Calculated properties

InTiVF6 (indium titanium vanadium fluoride) (C2/c, monoclinic) by r2SCAN+U shifted to the HSE06 gap → long-wavelength refractive index 1.61, ion-clamped dielectric constant 2.60, real refractive index (589 nm) 1.65, long-wavelength Δn 0.028, optical anisotropy Δn (589 nm) 0.046, Abbe coefficient 16